cubic VMo2Mn (F-43m, no. 216) was studied in vdW-DF3-opt2, where its volume of the unit cell equals 218.2 Å³ and its number of formula units Z equals 4.

orthorhombic Ba6MgPd (Amm2, no. 38) was studied in r2SCAN meta-GGA, where its volume of the unit cell equals 839.7 Å³ and its number of formula units Z equals 2.

orthorhombic cobalt monoboride (CoB) (Pnma, no. 62) was studied in r2SCAN+rVV10, where its volume of the unit cell equals 60.11 Å³ and its number of formula units Z equals 4.

Within r2SCAN meta-GGA, tetragonal WCr2 (I4/mmm, no. 139) is found to have a volume of the unit cell of 80.70 Å³ and a number of formula units Z of 2.